| Formula | Space group | Functional | Remark | Result |
|---|---|---|---|---|
| rhombohedral AlGa3Mg2O8 | R-3m, No. 166 | MACE-MPA-0 (machine-learned potential) | - | unit cell volume (hexagonal axes, 42 atoms) 440.5 Å³; volume per atom 10.49 Å³ |
| HfCo6Ge4Si2 | P-6m2 | PET-OMat-S (machine-learned potential) | - | unit-cell volume (13 atoms) 166.1 Å³ |
| rhombohedral AuPt3Sb8 | R-3, No. 148 | r²SCAN | - | cell volume V (hexagonal axes) 847.8 Å³; number of atoms in the cell 36; volume per atom 23.55 Å³ |
| orthorhombic Ba2S3Zn | Pnma, No. 62 | GGA-PBEsol | - | unit cell volume 616.8 Å³; number of atoms in the cell 24; volume per atom 25.70 Å³ |
| LaAg4Al2 | I4/mmm | r2SCAN+D3(BJ)-ATM+SOC | - | unit-cell volume (14 atoms) 266.2 Å³ |
| orthorhombic F2Pb | - | GGA-PBEsol | - | unit cell volume 188.5 Å³; number of formula units Z 4 |
| tetragonal AuCu6Zn | P4/mmm, No. 123 | r²SCAN | - | cell volume V (Z = 1) 100.0 Å³ |
| tetragonal BaCN2 | I4/mcm, No. 140 | HSE06 | - | unit cell volume 261.8 Å³; number of atoms in the cell 16; volume per atom 16.36 Å³ |
| orthorhombic ErNbO4 | Cmc2_1, No. 36 | r²SCAN | - | cell volume V (Z = 4) 312.0 Å³ |
| Mo3ZnSi5 | C2 | r²SCAN | - | unit cell volume (Z = 2) 244.3 Å³ |
| tetragonal BrClSr | P4/nmm, No. 129 | HSE06 | - | unit cell volume (Z = 2) 188.2 Å³ |
| Sc4BiTeSeS | P2/m | PET-OMAD-S (machine-learned potential) | - | volume of the conventional unit cell (Z = 1) 173.0 Å³ |
| rhombohedral Hf3Ru4Sb | R-3m, No. 166 | BEEF-vdW | - | volume of the conventional unit cell (hexagonal axes) 408.9 Å³; number of formula units Z 3 |
| monoclinic CaO7P2Zn | P2_1/c, No. 14 | r²SCAN | - | volume of the conventional unit cell (Z = 4) 527.1 Å³ |
| triclinic Mg2O4Ta | P1, No. 1 | r²SCAN | - | conventional cell volume (42 atoms) 473.8 Å³; volume per atom 11.28 Å³ |
| monoclinic GeSiSn | Cm, No. 8 | PET-MAD-S 1.6 (machine-learned potential) | - | volume of the conventional unit cell 306.5 Å³; number of formula units Z 4; volume per atom 25.54 Å³ |
| SrZn2O3 | Immm | MACE-MPA-0+D3(BJ) (machine-learned potential) | - | unit cell volume (12 atoms) 150.3 Å³; volume per atom 12.53 Å³ |
| orthorhombic NbSnTi2 | Ama2, No. 40 | r²SCAN | - | volume of the unit cell 290.1 Å³; number of atoms in the cell 16 |
| monoclinic Cd3GaIn2Sr2Zn2 | C2, No. 5 | r2SCAN+rVV10 | - | cell volume 479.8 Å³; number of formula units Z 2 |
| triclinic KLi4NbO5 | P-1, No. 2 | MACE-MPA-0 (machine-learned potential) | - | volume of the conventional unit cell 253.6 Å³; number of formula units Z 2; volume per atom 11.53 Å³ |
| monoclinic Cd5SSeTe3 | Cm, No. 8 | HSE06 | - | unit-cell volume 636.4 Å³; number of formula units Z 2 |
| TiAl2 | Cmmm | LDA | - | unit-cell volume 181.8 Å³; number of formula units Z 4 |
| orthorhombic Ag2CuF4 | Cmce, No. 64 | SevenNet-0 (machine-learned potential) | doubtful: it relaxed to a cell whose proportions differ from the given one's by over 8% | volume of the conventional unit cell 455.0 Å³; number of formula units Z 4 |
| rhombohedral GeS | R3m, No. 160 | LDA | - | unit-cell volume (hexagonal axes) 112.0 Å³; number of formula units Z 3 |